DFT results

Within DFT (r2SCAN), Ag3Au3Sn2 (R3m, no. 160) is found to have a cell volume V (hexagonal axes, 24 atoms) of 462.3 Å³ and a volume per atom of 19.26 Å³.
Within DFT (r2SCAN), C4N2H12Cl (P21/c, no. 14) is found to have a cell volume V (76 atoms) of 651.4 Å³.
anatase-type ZrO2 was studied in MACE-MPA-0 (machine-learned potential), where its cell volume V equals 179.9 Å³ and its number of formula units Z equals 4.
Cd3Se2Te (P3m1, no. 156) was studied in hybrid DFT (HSE06), where its cell volume V equals 372.8 Å³, its number of formula units Z equals 2 and its volume per atom equals 31.06 Å³.